Computed values

pyrite-type rhodium ditelluride | DFT (PBEsol) | volume of the conventional unit cell (Z = 4) 265.3 Å³
beta-InSe in P63/mmc | rev-vdW-DF2 | volume of the conventional unit cell (8 atoms) 240.3 Å³ | volume per atom 30.04 Å³